First-principles data

When electron transport in SbO(PO4) (space group C2/c) is calculated with HSE06 + spin-orbit coupling, the highest power factor over relaxation time (300 K) is 3.2 ×10¹⁰ W/(m K² s), the highest power factor over relaxation time (600 K) is 8.8 ×10¹⁰ W/(m K² s) and the highest power factor over relaxation time (900 K) is 16 ×10¹⁰ W/(m K² s).
We ran HSE06 + spin-orbit coupling on electron transport in Sc2SnTe4 (scandium tin telluride) (space group C2/m) and found that its highest power factor over relaxation time (300 K) is 13 ×10¹⁰ W/(m K² s), its highest power factor over relaxation time (600 K) is 33 ×10¹⁰ W/(m K² s) and its highest power factor over relaxation time (900 K) is 53 ×10¹⁰ W/(m K² s).
We ran r²SCAN + spin-orbit coupling on p-type carriers in ordered Sr0.5Ca0.5HfO3 (space group Imm2) and found that its highest power factor over relaxation time (300 K) is 22 ×10¹⁰ W/(m K² s), its highest power factor over relaxation time (600 K) is 42 ×10¹⁰ W/(m K² s) and its highest power factor over relaxation time (900 K) is 50 ×10¹⁰ W/(m K² s).
We ran HSE06 + spin-orbit coupling on holes in BaSrTe4 (space group P4/nbm) and found that its highest power factor over relaxation time (300 K) is 3.7 ×10¹⁰ W/(m K² s), its highest power factor over relaxation time (600 K) is 10 ×10¹⁰ W/(m K² s) and its highest power factor over relaxation time (900 K) is 18 ×10¹⁰ W/(m K² s).